Calculated properties

Formula & Symmetry & Theory & Result \\
\hline
tetragonal tungsten disilicide & I4/mmm & GGA-PBE & cell volume V 82.25 Å³; number of atoms in the cell 6 \\
orthorhombic GaZn$_{3}$CuS$_{5}$ & C222$_{1}$ & r²SCAN & volume of the unit cell 766.8 Å³; number of atoms in the cell 40 \\
Hf2AuCuSi4 & P-4m2 & GGA-PBEsol & unit cell volume 124.4 Å³; number of atoms in the cell 8 \\
tetragonal ordered Mg$_{0.6}$Hg$_{0.4}$Se & I$\bar{4}$m2 & r²SCAN & cell volume V 551.1 Å³; number of atoms in the cell 20 \\
tetragonal BiLiGe$_{2}$O$_{6}$ & P4/mmm & GGA-PBE & unit cell volume 109.3 Å³; number of atoms in the cell 10 \\
L12 FePd3 & Pm-3m & r²SCAN & volume of the conventional unit cell (4 atoms) 57.92 Å³; volume per atom 14.48 Å³ \\
orthorhombic Rh$_{3}$MgB & Imm2 & r²SCAN & unit cell volume (10 atoms) 131.8 Å³ \\
monoclinic PtMnS$_{2}$ & C2/m & PET-OMat-S (machine-learned potential) & conventional cell volume 144.8 Å³; number of atoms in the cell 8 \\
tetragonal ZrS (zirconium monosulfide) & P4/nmm & GGA-PBEsol & unit cell volume (Z = 2) 69.15 Å³ \\
tetragonal GaGeBi & I4mm & r2SCAN+rVV10 & cell volume (Z = 2) 144.4 Å³ \\
rhombohedral Ge (germanium) & R$\bar{3}$m & DFT-LDA & conventional cell volume (hexagonal axes, 3 atoms) 55.62 Å³ \\
triclinic GaHgCl$_{4}$ & P$\bar{1}$ & rVV10 & cell volume V 323.9 Å³; number of formula units Z 2 \\
cubic Ba$_{2}$SbPO$_{6}$ & Fm$\bar{3}$m & GGA-PBE & unit cell volume 542.7 Å³; number of atoms in the cell 40 \\
tetragonal BaSb$_{2}$O$_{6}$ (barium antimonate) & P4/mmm & GGA-PBEsol & volume of the unit cell 127.0 Å³; number of formula units Z 1; volume per atom 14.12 Å³ \\
orthorhombic AlGaNAs & P222$_{1}$ & GGA-PBE & volume of the conventional unit cell 132.6 Å³; number of atoms in the cell 8 \\
NaAgCdPbO4 & I-4 & r²SCAN & unit-cell volume (Z = 2) 268.5 Å³; volume per atom 16.78 Å³ \\
CeMg8C & P4/nmm & r²SCAN & conventional cell volume (20 atoms) 434.6 Å³; volume per atom 21.73 Å³ \\
tetragonal ZnAg$_{2}$Sc & P4mm & GGA-PBEsol & unit cell volume 68.97 Å³; number of formula units Z 1 \\
orthorhombic TiWC & Pna2$_{1}$ & GGA-PBE & cell volume 151.3 Å³; number of atoms in the cell 12; volume per atom 12.61 Å³ \\
rhombohedral ordered Ga$_{0.8}$Al$_{0.2}$Sb & R3m & GGA-PBE & conventional cell volume (hexagonal axes, 30 atoms) 902.7 Å³; volume per atom 30.09 Å³ \\
tetragonal AgGaSe$_{2}$ (AGSe) & P$\bar{4}$m2 & LAK & volume of the unit cell 105.0 Å³; number of atoms in the cell 4; volume per atom 26.24 Å³ \\
monoclinic Sn$_{4}$Ni$_{3}$Co$_{3}$Te$_{2}$S$_{2}$ & Cm & GGA-PBEsol & cell volume V 466.8 Å³; number of atoms in the cell 28 \\
rhombohedral Ru(CO)$_{3}$(BF$_{4}$)$_{2}$·3H$_{2}$O & R$\bar{3}$ & r2SCAN+rVV10 & volume of the conventional unit cell (hexagonal axes, 156 atoms) 1618 Å³; volume per atom 10.37 Å³ \\
orthorhombic Zn$_{3}$Ni$_{2}$Sr & Cmcm & GGA-PBEsol & cell volume V 397.7 Å³; number of atoms in the cell 24 \\